Simulation summary

Boltzmann equation in r²SCAN, with Zn's mass set to 9 gives cubic ZnBe₃Te₄ (P4̄3m) (temperature: 300, mass of: Zn, mass: 9.0) an orientation-averaged phonon thermal conductivity at 300 K from the Boltzmann transport equation using r²SCAN and a modified mass for one element of 39.39 W m⁻¹ K⁻¹, a lattice thermal conductivity along the most conductive direction at 300 K (BTE, r2SCAN, atomic mass of one element changed) of 39.39 W m⁻¹ K⁻¹, a minimum over directions of the lattice thermal conductivity κl at 300 K from r2SCAN Boltzmann transport with mass substitution on one element of 39.39 W m⁻¹ K⁻¹, a r2SCAN-BTE phonon thermal conductivity anisotropy factor (highest/lowest direction) at 300 K after changing the atomic mass of one element of 1.00, a κ_lat (avg., isotopically pure, 300 K, r2SCAN-BTE, mass of one element modified) of 53.40 W m⁻¹ K⁻¹ and a mean relative phonon linewidth at 300 K (BTE, r2SCAN, one element's mass changed) of 0.40 %.

Boltzmann equation in r²SCAN, with Ge's mass set to 28.1 gives scheelite ZrGeO₄ (temperature: 300, mass of: Ge, mass: 28.1) an orientation-averaged phonon thermal conductivity at 300 K from the Boltzmann transport equation using r²SCAN and a modified mass for one element of 12.72 W m⁻¹ K⁻¹, a lattice thermal conductivity along the most conductive direction at 300 K (BTE, r2SCAN, atomic mass of one element changed) of 13.84 W m⁻¹ K⁻¹, a minimum over directions of the lattice thermal conductivity κl at 300 K from r2SCAN Boltzmann transport with mass substitution on one element of 10.48 W m⁻¹ K⁻¹, a r2SCAN-BTE phonon thermal conductivity anisotropy factor (highest/lowest direction) at 300 K after changing the atomic mass of one element of 1.32, a κ_lat (avg., isotopically pure, 300 K, r2SCAN-BTE, mass of one element modified) of 12.93 W m⁻¹ K⁻¹ and a mean relative phonon linewidth at 300 K (BTE, r2SCAN, one element's mass changed) of 1.02 %.

Boltzmann equation in r²SCAN, with As's mass set to 31 gives orthorhombic Zn₂AsN₃ (Cmc2₁) (temperature: 300, mass of: As, mass: 31.0) an orientation-averaged phonon thermal conductivity at 300 K from the Boltzmann transport equation using r²SCAN and a modified mass for one element of 34.57 W m⁻¹ K⁻¹, a lattice thermal conductivity along the most conductive direction at 300 K (BTE, r2SCAN, atomic mass of one element changed) of 37.20 W m⁻¹ K⁻¹, a minimum over directions of the lattice thermal conductivity κl at 300 K from r2SCAN Boltzmann transport with mass substitution on one element of 32.23 W m⁻¹ K⁻¹, a r2SCAN-BTE phonon thermal conductivity anisotropy factor (highest/lowest direction) at 300 K after changing the atomic mass of one element of 1.15, a κ_lat (avg., isotopically pure, 300 K, r2SCAN-BTE, mass of one element modified) of 36.33 W m⁻¹ K⁻¹ and a mean relative phonon linewidth at 300 K (BTE, r2SCAN, one element's mass changed) of 0.91 %.

Boltzmann equation in r²SCAN+rVV10, with Be's mass set to 300 predicts that tetragonal BeCdSn₂P₄ (I4̄) (temperature: 300, mass of: Be, mass: 300.0) has an orientation-averaged phonon thermal conductivity at 300 K from the Boltzmann transport equation using r²SCAN and a modified mass for one element of 14.18 W m⁻¹ K⁻¹, a lattice thermal conductivity along the most conductive direction at 300 K (BTE, r2SCAN, atomic mass of one element changed) of 14.43 W m⁻¹ K⁻¹, a minimum over directions of the lattice thermal conductivity κl at 300 K from r2SCAN Boltzmann transport with mass substitution on one element of 13.69 W m⁻¹ K⁻¹, a r2SCAN-BTE phonon thermal conductivity anisotropy factor (highest/lowest direction) at 300 K after changing the atomic mass of one element of 1.05, a κ_lat (avg., isotopically pure, 300 K, r2SCAN-BTE, mass of one element modified) of 14.70 W m⁻¹ K⁻¹ and a mean relative phonon linewidth at 300 K (BTE, r2SCAN, one element's mass changed) of 0.31 %.